{"compound": "Ru₃Nb", "space_group": "No. 166", "method": "HSEsol", "unit cell volume (hexagonal axes, 12 atoms) [Å³]": 167.6}
{"compound": "IrCoMgS₄", "space_group": "No. 74", "method": "r2SCAN", "unit cell volume (Z = 4) [Å³]": 493.9}
{"compound": "MgGeP₂", "space_group": "No. 156", "method": "r2SCAN", "unit cell volume [Å³]": 89.90, "number of atoms in the cell": 4}
{"compound": "SrAc2S2H4", "space_group": "I4/mmm", "method": "SevenNet-0 (machine-learned potential)", "unit cell volume (Z = 2) [Å³]": 345.3}
{"compound": "Sn₅Si₁₀C", "space_group": "No. 156", "method": "GFN1-xTB (tight binding)", "unit cell volume [Å³]": 370.1, "number of formula units Z": 1}
{"compound": "SnFeOs₂", "space_group": "No. 225", "method": "LDA", "unit cell volume (16 atoms) [Å³]": 228.6}
{"compound": "LiMgAlMo3O12", "space_group": "R-3", "method": "HSE06", "unit cell volume (hexagonal axes) [Å³]": 1595, "number of atoms in the cell": 108}
{"compound": "Ta₅TiC₆", "space_group": "No. 12", "method": "r2SCAN", "unit cell volume (Z = 2) [Å³]": 263.0}
{"compound": "Be₁₅Cu₈Hf₆", "space_group": "No. 225", "method": "r2SCAN", "unit cell volume (116 atoms) [Å³]": 1341}
{"compound": "ZnCu₂Pt₂", "space_group": "No. 166", "method": "PBEsol", "unit cell volume (hexagonal axes) [Å³]": 201.1, "number of formula units Z": 3}
{"compound": "wolframite-type GaTaO4", "space_group": "P2/c", "method": "r2SCAN", "unit cell volume (12 atoms) [Å³]": 127.2, "volume per atom [Å³]": 10.60}
{"compound": "CoPd2Ni3", "space_group": "Amm2", "method": "PET-OMat-S (machine-learned potential)", "unit cell volume (Z = 2) [Å³]": 149.0}
{"compound": "NiRhSb", "space_group": "No. 129", "method": "r2SCAN+rVV10", "unit cell volume [Å³]": 90.64, "number of formula units Z": 2}
{"compound": "rock-salt EuSe", "space_group": "Fm-3m", "method": "BLYP", "unit cell volume (Z = 4) [Å³]": 244.8, "volume per atom [Å³]": 30.60}
{"compound": "SrO₃", "space_group": "No. 41", "method": "SevenNet-0 (machine-learned potential)", "remark": "doubtful: it relaxed to a cell whose proportions differ from the given one's by over 8%", "unit cell volume [Å³]": 237.1, "number of formula units Z": 4}
{"compound": "Cu₃AgPt", "space_group": "No. 160", "method": "PET-OMAD-S (machine-learned potential)", "unit cell volume (hexagonal axes, Z = 3) [Å³]": 200.2, "volume per atom [Å³]": 13.35}
{"compound": "SnHgSTe", "space_group": "No. 119", "method": "r2SCAN", "unit cell volume [Å³]": 423.5, "number of atoms in the cell": 16}
{"compound": "In₂TlCsI₄", "space_group": "No. 10", "method": "BLYP", "unit cell volume (Z = 1) [Å³]": 426.5, "volume per atom [Å³]": 53.31}
{"compound": "stannite ZnCu₂GeSe₄", "space_group": "No. 121", "method": "BLYP", "unit cell volume (16 atoms) [Å³]": 386.4}
{"compound": "cristobalite-type GeO₂", "space_group": "No. 92", "method": "PBEsol", "unit cell volume (Z = 4) [Å³]": 178.5}
{"compound": "Ga₈BiGe₃Br₃₂", "space_group": "No. 12", "method": "rev-vdW-DF2", "unit cell volume [Å³]": 2911, "number of atoms in the cell": 88}
{"compound": "Fe2C", "space_group": "Pnnm", "method": "PET-OMat-S (machine-learned potential)", "unit cell volume (Z = 2) [Å³]": 56.90}
{"compound": "GeGaSbSe", "space_group": "No. 156", "method": "PBEsol+D3(BJ)", "remark": "doubtful: it relaxed to a cell whose proportions differ from the given one's by over 8%", "unit cell volume [Å³]": 99.67, "number of formula units Z": 1}
{"compound": "Cd2Mg2Se3Te", "space_group": "P3m1", "method": "PBEsol", "unit cell volume [Å³]": 228.5, "number of formula units Z": 1, "volume per atom [Å³]": 28.57}